Simulation summary

1. tungstenite (tungsten disulfide) (P6<sub>3</sub>/mmc): GFN1-xTB (tight binding) (remark: doubtful: it relaxed to a cell whose proportions differ from the given one's by over 8%) conventional cell volume (Z = 2) 102.5 Å³, volume per atom 17.08 Å³
2. trigonal HgCd<sub>2</sub>S<sub>2</sub>Se (P3m1): Stillinger-Weber (force field) unit cell volume 155.1 Å³, number of atoms in the cell 6, volume per atom 25.84 Å³